First-principles data

compound & symmetry & system & functional & remark & substitution energy [eV] \\
\hline
SeO$_{2}$ & #26 & substitutional Al impurity at the Se site (Al$_{\mathrm{Se}}$) (site 2 of 2), 1 in 8 & PET-OMat-S (machine-learned potential) & doubtful: it includes the strain energy of another functional's geometry & -3.59 \\